First-principles data

Compound; Space group; Functional; Remark; Result
cubic Cu1 Rh1 Sn1 Zr1; F-43m; hybrid DFT (HSE06); without LO-TO splitting; maximum zone-center phonon frequency (no LO-TO splitting) 192 cm⁻¹
monoclinic C₆H₁₆F₄N₂Si; P2₁; r²SCAN+rVV10; -; "principal EFG component Vzz at the Si site -1.61 ×10²¹ V/m²; EFG asymmetry (Si) 0.25"
tetragonal Bi3 Pd12 Zn1; P4/mmm; DFT (r2SCAN); -; "absorption cross section per particle volume (C_abs/V) for a small sphere immersed in water, 400 to 700 nm 12 μm²/μm³; absorption cross section per particle volume (C_abs/V) for a small sphere immersed in water, 700 to 1350 nm 3.0 μm²/μm³"
tetragonal As1 Ba1 Fe2 P1; I4mm; DFT (r2SCAN); -; "partial DOS of Ba 5d states at EF per eV and Ba atom 0.097; partial DOS of Fe 3d states at EF per eV and Fe atom 0.14; partial DOS of As 4s states at EF per eV and As atom 0.006; partial DOS of As 4p states at EF per eV and As atom 0.047; partial DOS of P 3p states at EF per eV and P atom 0.046"
orthorhombic H3 Ni1 Y1; Cmcm; DFT (r2SCAN); -; heat of formation -0.57 eV atom⁻¹
CoSi2 on Si(110), with segregated Ge; -; r²SCAN with HSE06 band edges; this method failed a lab check: a barrier's change on adding atoms; "n-type SBH 0.534 eV; p-type SBH 0.585 eV"
tetragonal Cl7 Cs3 Sn1; P4/mbm; r²SCAN+rVV10; -; "principal EFG component Vzz at the Sn site -2.68 ×10²¹ V/m²; EFG asymmetry (Sn) 0.37"
trigonal Br6 Hg1 K1 Mn1; P-31c; r²SCAN+U+rVV10; -; "number of 4p electrons per bromine atom in filled states 5.5; centroid of the occupied Br 4p PDOS (EF = 0) -1.83 eV"
monoclinic Ca2 Ir1 O6 Y1; P2₁/c; DFT (r2SCAN); -; "mean net atomic charge of Ca from Bader analysis 1.60 e; mean net atomic charge of Y from Bader analysis 2.19 e; mean net atomic charge of Ir from Bader analysis 2.06 e; mean net atomic charge of O from Bader analysis -1.24 e"
C6H15Cl2N; P-1; r²SCAN+rVV10; -; "me* (15° from [11−1]) 2.1 m₀; me* (14° from [111]) 10 m₀; me* (2° from [1−10]) 25 m₀"
tetragonal Cu4 Mn1 S5; I-4; PBEsol+DMFT; -; "maximum PM-phase persistent d-shell moment 1.465 μ_B; largest instantaneous d-shell magnetic moment 2.413 μ_B; quasiparticle mass enhancement factor m*/mb 2.686"
Si–Y–O–N glass (23.5 at.% Si, 15.1 at.% Y, 44.8 at.% O and 16.6 at.% N); -; r²SCAN+rVV10; a learned potential made the glass; density 3.77 g/cc